DFT results

r2SCAN predicts that Ga₂Ni₄Ti₃ (No. 164) has a 4p orbital population per Ga atom (occupied states) of 2.8 and a centroid of the occupied Ga 4p PDOS (E_F = 0) of -3.53 eV.
HSE06 gives Zr₂SrBaO₆ (No. 65) a computed minimum direct band gap of 4.97 eV and a computed electronic band gap E_g with SOC included of 4.67 eV.
r2SCAN+rVV10 with HSE06 band edges gives a H interstitial in Cd₃HgSe₄ (No. 31) (in the growth limit that most favours this defect) a formation energy (E_F = E_g/2) of 1.30 eV.
r2SCAN shifted to the HSE06 gap predicts that Hg₂PbTeO₆ (No. 148) has a refractive index at 589 nm (E ⊥ c) of 2.59 and a n (E ∥ c, λ = 589 nm) of 2.36.
PBEsol+DMFT gives TiAsTe4 (P2/m) a computed VBM–CBM gap of 0.00 eV.
r2SCAN+rVV10 predicts that R-3m CaCN2(01-12) on P-3m1 CaMg2Sb2(10-11) has a work of interfacial separation of 0.67 J m-2, a minimum interfacial distance of 2.14 angstrom and an interface dipole potential step ΔV of -1.16 eV.
TASK predicts that a neutral N-site vacancy (site 3 of 5) in WNb₅CN₅ (No. 8) (36-atom host supercell) has a D(E) averaged from about 0.4 eV below to about 0.4 eV above E_F of 0.212 states/eV per atom.
PBEsol gives AlTi₇ (No. 123) (remark: doubtful: the average over energy may be far from the value at the Fermi level itself, and can even change the other way) a D(E) averaged from about 0.2 eV below to about 0.2 eV above E_F of 1.307 states/eV per atom.